Calculated properties

With r²SCAN, we obtain for Ni<sub>2</sub>RhPtSi<sub>2</sub> [P4mm, tetragonal] a mean Bader effective charge Q<sub>B</sub> of Ni of -0.23 e, a mean Bader effective charge Q<sub>B</sub> of Rh of -0.42 e, a mean Bader effective charge Q<sub>B</sub> of Pt of -0.87 e and a mean Bader effective charge Q<sub>B</sub> of Si of 0.88 e. With r2SCAN+rVV10, we obtain for HgNiPaSe3 [P-1] a mean Bader effective charge Q<sub>B</sub> of Hg of 0.04 e, a mean Bader effective charge Q<sub>B</sub> of Ni of 0.29 e, a mean Bader effective charge Q<sub>B</sub> of Pa of 2.07 e and a mean Bader effective charge Q<sub>B</sub> of Se of -0.80 e.